First-principles data

Q: What does a dielectric-dependent hybrid with spin–orbit coupling give for β-AlIn0.25Ga0.75O3/β-Al0.5Ga1.5O3 on β-AlIn0.25Ga0.75O3(−201)?
A: The conduction band offset (β-Al0.5Ga1.5O3 relative to β-AlIn0.25Ga0.75O3) is -0.302 eV, the theoretical Eg(β-AlIn0.25Ga0.75O3) is 5.769 eV and the theoretical Eg(β-Al0.5Ga1.5O3) is 5.459 eV.

Q: What does a dielectric-dependent hybrid with spin–orbit coupling give for β-Al0.5In0.25Ga1.25O3/β-Al1.25In0.5Ga0.25O3 on β-Al1.25In0.5Ga0.25O3(010)?
A: The conduction band offset (β-Al1.25In0.5Ga0.25O3 relative to β-Al0.5In0.25Ga1.25O3) is 0.205 eV, the theoretical Eg(β-Al0.5In0.25Ga1.25O3) is 5.13 eV and the theoretical Eg(β-Al1.25In0.5Ga0.25O3) is 5.59 eV.

Q: What does HSE06 with spin–orbit coupling give for the interface of SiGe (Ge fraction 0.21875) with SiGe (Ge fraction 0.59375) (substrate: Ge(001))?
A: The conduction band offset (Si0.40625Ge0.59375 relative to Si0.78125Ge0.21875) is 0.347 eV, the valence band offset (Si0.78125Ge0.21875 relative to Si0.40625Ge0.59375) is -0.175 eV, the theoretical Eg(Si0.78125Ge0.21875) is 0.539 eV and the theoretical Eg(Si0.40625Ge0.59375) is 0.710 eV.

Task: estimate the HSE06 with spin–orbit coupling result for the interface of InGaSb (In fraction 0.25) with AlAsSb (Sb fraction 0.5) (substrate: GaSb(001)).
Answer: conduction band offset (AlAs0.5Sb0.5 relative to In0.25Ga0.75Sb) 0.226 eV, valence band offset (In0.25Ga0.75Sb relative to AlAs0.5Sb0.5) 0.694 eV, theoretical Eg(In0.25Ga0.75Sb) 0.400 eV and theoretical Eg(AlAs0.5Sb0.5) 1.32 eV

Q: What does HSE06 with spin–orbit coupling give for In0.5Al0.3125Ga0.1875As/Al0.0625Ga0.9375As0.875Sb0.125 on InP(001)?
A: The conduction band offset (Al0.0625Ga0.9375As0.875Sb0.125 relative to In0.5Al0.3125Ga0.1875As) is -0.0293 eV, the valence band offset (In0.5Al0.3125Ga0.1875As relative to Al0.0625Ga0.9375As0.875Sb0.125) is -0.419 eV, the theoretical Eg(In0.5Al0.3125Ga0.1875As) is 1.11 eV and the theoretical Eg(Al0.0625Ga0.9375As0.875Sb0.125) is 0.666 eV.

Task: estimate the HSE06 with spin–orbit coupling result for GaAs0.875Sb0.125/Al0.375Ga0.625As on Al0.375Ga0.625As(001).
Answer: conduction band offset (Al0.375Ga0.625As relative to GaAs0.875Sb0.125) 0.325 eV, valence band offset (GaAs0.875Sb0.125 relative to Al0.375Ga0.625As) 0.430 eV, theoretical Eg(GaAs0.875Sb0.125) 1.052 eV and theoretical Eg(Al0.375Ga0.625As) 1.807 eV

Q: What does HSE06 with spin–orbit coupling give for AlAs0.5625Sb0.4375/GaAs0.5Sb0.5 on GaAs0.5Sb0.5(001)?
A: The conduction band offset (GaAs0.5Sb0.5 relative to AlAs0.5625Sb0.4375) is -0.306 eV, the valence band offset (AlAs0.5625Sb0.4375 relative to GaAs0.5Sb0.5) is -0.494 eV, the theoretical Eg(AlAs0.5625Sb0.4375) is 1.55 eV and the theoretical Eg(GaAs0.5Sb0.5) is 0.754 eV.

Task: estimate the HSE06 with spin–orbit coupling result for the interface of Al0.625Ga0.375As0.0625Sb0.9375 with AlAsSb (Sb fraction 0.9375) (substrate: GaSb(001)).
Answer: conduction band offset (AlAs0.0625Sb0.9375 relative to Al0.625Ga0.375As0.0625Sb0.9375) 0.000 eV, valence band offset (Al0.625Ga0.375As0.0625Sb0.9375 relative to AlAs0.0625Sb0.9375) 0.172 eV, theoretical Eg(Al0.625Ga0.375As0.0625Sb0.9375) 1.330 eV and theoretical Eg(AlAs0.0625Sb0.9375) 1.502 eV